First-principles data

C38H20N4O2 (P-1, no. 2) | r2SCAN+rVV10 shifted to the HSE06 gap | threshold energy for direct absorption of 10 per micrometer 1.39 eV | ideal PCE at 0.5 μm absorber thickness (direct transitions only) 22.1 %
Ce3ThO8 (Pm-3m, no. 221) | r2SCAN shifted to the HSE06 gap | threshold energy for direct absorption of 10 per micrometer 3.77 eV | α_dir(589 nm) 0.00 per μm | ideal PCE at 0.5 μm absorber thickness (direct transitions only) 0.8 %
La3In5O12 (Ia-3d, no. 230) | r2SCAN shifted to the HSE06 gap | threshold energy for direct absorption of 10 per micrometer 4.49 eV | α_dir(589 nm) 0.00 per μm | ideal PCE at 0.5 μm absorber thickness (direct transitions only) 0.2 %
CaGd2O4 (Fd-3m, no. 227) | r2SCAN shifted to the HSE06 gap | threshold energy for direct absorption of 10 per micrometer 5.81 eV | α_dir(589 nm) 0.00 per μm | ideal PCE at 0.5 μm absorber thickness (direct transitions only) 0.0 %